{"formula": "Pt5Se4(001) [P21/c] covered by Au(110) [Fm-3m]", "xc": "r²SCAN+rVV10", "work of separation [J m-2]": 1.44, "shortest interatomic distance across the interface [angstrom]": 2.55, "work function of Au minus that of Pt5Se4 [eV]": -0.321}
{"formula": "Ba3Al2F12", "sg": "Pnnm, No. 58", "case": "fluorine-site vacancy, on the 4g position, fractional coordinates 0.04, 0.86, 0", "xc": "r²SCAN with HSE06 band edges", "number of singly occupied orbitals in the +1 charge state": 0.00, "number of singly occupied orbitals in the 0 charge state": 1, "number of singly occupied orbitals in the -1 charge state": 0.00}